Computed values

KNiVO₄·H₂O in Pmn2₁, orthorhombic
functional: r²SCAN+U
EFG Vzz (H): 3.47 ×10²¹ V/m²
asymmetry parameter η of the H EFG tensor: 0.07
absolute value of the nuclear quadrupole coupling constant of hydrogen: 0.240 MHz
highest NQR transition frequency for H: 0.184 MHz

Ti4Rh5Ga in P4/mmm
functional: r²SCAN
EFG Vzz (Ga): -3.12 ×10²¹ V/m²
asymmetry parameter η of the Ga EFG tensor: 0.00
absolute value of the nuclear quadrupole coupling constant of gallium: 12.9 MHz
highest NQR transition frequency for Ga: 6.46 MHz

Y3HfFe8 in R3m
functional: r²SCAN
EFG Vzz (Hf): -1.30 ×10²¹ V/m²
asymmetry parameter η of the Hf EFG tensor: 0.00
absolute value of the nuclear quadrupole coupling constant of hafnium: 106 MHz
highest NQR transition frequency for Hf: 22.8 MHz

Cu₂In₃Ga₉ in Immm, orthorhombic
functional: r²SCAN
EFG Vzz (Cu): 1.53 ×10²¹ V/m²
asymmetry parameter η of the Cu EFG tensor: 0.59
absolute value of the nuclear quadrupole coupling constant of copper: 8.14 MHz
highest NQR transition frequency for Cu: 4.30 MHz

Nb₅Rh₄Cu in P4/mmm, tetragonal
functional: r²SCAN
EFG Vzz (Cu): -1.61 ×10²¹ V/m²
asymmetry parameter η of the Cu EFG tensor: 0.00
absolute value of the nuclear quadrupole coupling constant of copper: 8.56 MHz
highest NQR transition frequency for Cu: 4.28 MHz

CaZnSbF in P4/nmm
functional: r²SCAN
EFG Vzz (Ca): 1.72 ×10²¹ V/m²
asymmetry parameter η of the Ca EFG tensor: 0.00
absolute value of the nuclear quadrupole coupling constant of calcium: 1.70 MHz
highest NQR transition frequency for Ca: 0.363 MHz
EFG Vzz (Zn): -1.10 ×10²¹ V/m²
asymmetry parameter η of the Zn EFG tensor: 0.00

Mg₃Pd₂Ga₃ in Cmcm, orthorhombic
functional: r²SCAN
EFG Vzz (Pd): 3.82 ×10²¹ V/m²
asymmetry parameter η of the Pd EFG tensor: 0.67
absolute value of the nuclear quadrupole coupling constant of palladium: 61.0 MHz
highest NQR transition frequency for Pd: 17.1 MHz

V10Ge6B in P-31m
functional: r²SCAN
EFG Vzz (Ge): -8.92 ×10²¹ V/m²
asymmetry parameter η of the Ge EFG tensor: 0.95
absolute value of the nuclear quadrupole coupling constant of germanium: 42.3 MHz
highest NQR transition frequency for Ge: 6.50 MHz
EFG Vzz (B): -0.35 ×10²¹ V/m²
asymmetry parameter η of the B EFG tensor: 0.00

CsPSeS₂ in Immm, orthorhombic
functional: r²SCAN+rVV10
EFG Vzz (Se): -48.8 ×10²¹ V/m²
asymmetry parameter η of the Se EFG tensor: 0.46
EFG Vzz (S): 18.9 ×10²¹ V/m²
asymmetry parameter η of the S EFG tensor: 0.15
absolute value of the nuclear quadrupole coupling constant of sulfur: 31.7 MHz
highest NQR transition frequency for S: 15.9 MHz

La5Pd5Zn2 in C2/m
functional: r²SCAN
EFG Vzz (Zn): 8.06 ×10²¹ V/m²
asymmetry parameter η of the Zn EFG tensor: 0.43
absolute value of the nuclear quadrupole coupling constant of zinc: 23.8 MHz
highest NQR transition frequency for Zn: 6.90 MHz

DyNiGe in Pnma, orthorhombic
functional: r²SCAN
EFG Vzz (Ni): 3.09 ×10²¹ V/m²
asymmetry parameter η of the Ni EFG tensor: 0.80
absolute value of the nuclear quadrupole coupling constant of nickel: 12.1 MHz
highest NQR transition frequency for Ni: 6.67 MHz
EFG Vzz (Ge): 6.52 ×10²¹ V/m²
asymmetry parameter η of the Ge EFG tensor: 0.26

SrFe(SeO₄)₂ in P1̄, triclinic
functional: r²SCAN+U
EFG Vzz (Sr): 0.82 ×10²¹ V/m²
asymmetry parameter η of the Sr EFG tensor: 0.70
absolute value of the nuclear quadrupole coupling constant of strontium: 6.04 MHz
highest NQR transition frequency for Sr: 0.966 MHz
EFG Vzz (Fe): 20.3 ×10²¹ V/m²
asymmetry parameter η of the Fe EFG tensor: 0.01

LaMg₇Ag₅ in Imm2, orthorhombic
functional: r²SCAN
EFG Vzz (La): 3.83 ×10²¹ V/m²
asymmetry parameter η of the La EFG tensor: 0.38
absolute value of the nuclear quadrupole coupling constant of lanthanum: 19.1 MHz
highest NQR transition frequency for La: 4.02 MHz

TlLaCdBr₆ in P3̄1c, trigonal
functional: r²SCAN+rVV10
EFG Vzz (Tl): 0.48 ×10²¹ V/m²
asymmetry parameter η of the Tl EFG tensor: 0.00
EFG Vzz (La): 1.72 ×10²¹ V/m²
asymmetry parameter η of the La EFG tensor: 0.00
absolute value of the nuclear quadrupole coupling constant of lanthanum: 8.58 MHz
highest NQR transition frequency for La: 1.84 MHz

Ti4InN in Cmcm
functional: r²SCAN
EFG Vzz (In): -3.04 ×10²¹ V/m²
asymmetry parameter η of the In EFG tensor: 0.43
absolute value of the nuclear quadrupole coupling constant of indium: 56.8 MHz
highest NQR transition frequency for In: 9.33 MHz
EFG Vzz (N): 2.05 ×10²¹ V/m²
asymmetry parameter η of the N EFG tensor: 0.06

Rb₂Au₃Sn₂ in P2₁/c, monoclinic
functional: r²SCAN
EFG Vzz (Rb): 2.48 ×10²¹ V/m²
asymmetry parameter η of the Rb EFG tensor: 0.76
absolute value of the nuclear quadrupole coupling constant of rubidium: 8.01 MHz
highest NQR transition frequency for Rb: 4.37 MHz
EFG Vzz (Sn): -13.9 ×10²¹ V/m²
asymmetry parameter η of the Sn EFG tensor: 0.80

Y2Cu2Zn in Immm
functional: r²SCAN
EFG Vzz (Zn): 3.83 ×10²¹ V/m²
asymmetry parameter η of the Zn EFG tensor: 0.01
absolute value of the nuclear quadrupole coupling constant of zinc: 11.3 MHz
highest NQR transition frequency for Zn: 3.39 MHz

CaGa₂Ge₂ in P3̄m1, trigonal
functional: r²SCAN
EFG Vzz (Ca): 0.44 ×10²¹ V/m²
asymmetry parameter η of the Ca EFG tensor: 0.00
absolute value of the nuclear quadrupole coupling constant of calcium: 0.438 MHz
highest NQR transition frequency for Ca: 0.094 MHz
EFG Vzz (Ga): 3.19 ×10²¹ V/m²
asymmetry parameter η of the Ga EFG tensor: 0.00

EuNi9Si2 in I41/amd
functional: r²SCAN
EFG Vzz (Eu): 1.98 ×10²¹ V/m²
asymmetry parameter η of the Eu EFG tensor: 0.00
absolute value of the nuclear quadrupole coupling constant of europium: 43.3 MHz
highest NQR transition frequency for Eu: 13.0 MHz
EFG Vzz (Si): 2.64 ×10²¹ V/m²
asymmetry parameter η of the Si EFG tensor: 0.07

La₆Ag₂ON in P2₁/c, monoclinic
functional: r²SCAN+rVV10
EFG Vzz (N): -0.58 ×10²¹ V/m²
asymmetry parameter η of the N EFG tensor: 0.42
absolute value of the nuclear quadrupole coupling constant of nitrogen: 0.287 MHz
highest NQR transition frequency for N: 0.245 MHz

Ba₃CaBi₂O₉ in Immm, orthorhombic
functional: r²SCAN
EFG Vzz (Ca): 0.71 ×10²¹ V/m²
asymmetry parameter η of the Ca EFG tensor: 0.70
absolute value of the nuclear quadrupole coupling constant of calcium: 0.701 MHz
highest NQR transition frequency for Ca: 0.142 MHz